Calculated properties

NiLaN (P4₂/mmc, No. 131) by r2SCAN meta-GGA → mean Bader charge (La) 1.65 e, mean Bader charge (Ni) -0.08 e, mean Bader charge (N) -1.57 e
LuAgCs₂F₆ (Fm3̄m, No. 225) by r2SCAN meta-GGA → mean Bader charge (Cs) 0.92 e, mean Bader charge (Ag) 0.79 e, mean Bader charge (Lu) 2.32 e, mean Bader charge (F) -0.82 e
IrRh₂Ti (P4/mmm, No. 123) by r2SCAN meta-GGA → mean Bader charge (Ti) 1.59 e, mean Bader charge (Rh) -0.41 e, mean Bader charge (Ir) -0.76 e
CuTl₂LiCl₄ (Fddd, No. 70) by r2SCAN+rVV10 → mean Bader charge (Li) 0.88 e, mean Bader charge (Tl) 0.75 e, mean Bader charge (Cu) 0.60 e, mean Bader charge (Cl) -0.75 e
Cs₄B₉Se₉ (P1̄, No. 2) by r2SCAN+rVV10 → mean Bader charge (Cs) 0.81 e, mean Bader charge (B) 0.48 e, mean Bader charge (Se) -0.84 e
β-SnNa by r2SCAN meta-GGA → mean Bader charge (Na) 0.81 e, mean Bader charge (Sn) -0.81 e
TaUCsS₆ (P312, No. 149) by r2SCAN+rVV10 → mean Bader charge (Cs) 0.87 e, mean Bader charge (U) 2.18 e, mean Bader charge (Ta) 2.23 e, mean Bader charge (S) -0.88 e
BaTi6O12 (P-1) by r2SCAN+U → mean Bader charge (Ba) 1.70 e, mean Bader charge (Ti) 2.28 e, mean Bader charge (O) -1.28 e
Au₂Ag₂Mg₇ (Imm2, No. 44) by r2SCAN meta-GGA → mean Bader charge (Mg) 1.50 e, mean Bader charge (Ag) -1.93 e, mean Bader charge (Au) -3.30 e
InMgLa₃ (Cmcm, No. 63) by r2SCAN meta-GGA → mean Bader charge (La) 0.68 e, mean Bader charge (Mg) -0.33 e, mean Bader charge (In) -1.72 e
PdRh₅V₃ (P6₃/mcm, No. 193) by r2SCAN meta-GGA → mean Bader charge (V) 1.26 e, mean Bader charge (Rh) -0.65 e, mean Bader charge (Pd) -0.51 e
In₃SeS₃ (I4̄3m, No. 217) by r2SCAN meta-GGA → mean Bader charge (In) 1.25 e, mean Bader charge (Se) -0.68 e, mean Bader charge (S) -1.03 e
ZrTi3Mo2 (P4/mmm) by r2SCAN meta-GGA → mean Bader charge (Zr) 0.18 e, mean Bader charge (Ti) 0.86 e, mean Bader charge (Mo) -1.39 e
La4Cu3Sb8 (P-4m2) by r2SCAN+rVV10 → mean Bader charge (La) 1.51 e, mean Bader charge (Cu) -0.16 e, mean Bader charge (Sb) -0.69 e
Hf2CS MAX phase (P63/mmc) by r2SCAN meta-GGA → mean Bader charge (Hf) 1.85 e, mean Bader charge (C) -2.28 e, mean Bader charge (S) -1.43 e
PuLi₂K₂O₄ (C2/m, No. 12) by r2SCAN+U → mean Bader charge (K) 0.82 e, mean Bader charge (Li) 0.87 e, mean Bader charge (Pu) 2.31 e, mean Bader charge (O) -1.42 e
GaNi₂YSr₂O₇ (Ima2, No. 46) by r2SCAN+U → mean Bader charge (Sr) 1.60 e, mean Bader charge (Y) 2.23 e, mean Bader charge (Ni) 1.22 e, mean Bader charge (Ga) 1.87 e, mean Bader charge (O) -1.39 e
AgPt₂Sr₂ (Immm, No. 71) by r2SCAN meta-GGA → mean Bader charge (Sr) 1.36 e, mean Bader charge (Pt) -1.18 e, mean Bader charge (Ag) -0.35 e
Au₃BaP (Cmcm, No. 63) by r2SCAN meta-GGA → mean Bader charge (Ba) 1.39 e, mean Bader charge (Au) -0.37 e, mean Bader charge (P) -0.29 e
FeY₂C₄ (Ibam, No. 72) by r2SCAN meta-GGA → mean Bader charge (Y) 1.90 e, mean Bader charge (Fe) 0.61 e, mean Bader charge (C) -1.10 e
TaPa₃Na₄N₈ (R3̄m, No. 166) by r2SCAN meta-GGA → mean Bader charge (Na) 0.84 e, mean Bader charge (Pa) 2.50 e, mean Bader charge (Ta) 2.55 e, mean Bader charge (N) -1.68 e
Ga₅Zn₅Ag₂ (C2/m, No. 12) by r2SCAN meta-GGA → mean Bader charge (Ag) -0.32 e, mean Bader charge (Zn) 0.10 e, mean Bader charge (Ga) 0.03 e
Ag₄Y₃Sr (P4/mmm, No. 123) by r2SCAN meta-GGA → mean Bader charge (Sr) 1.26 e, mean Bader charge (Y) 1.58 e, mean Bader charge (Ag) -1.50 e
InCo₂Ti₂ (Cmmm, No. 65) by r2SCAN meta-GGA → mean Bader charge (Ti) 1.30 e, mean Bader charge (Co) -1.13 e, mean Bader charge (In) -0.34 e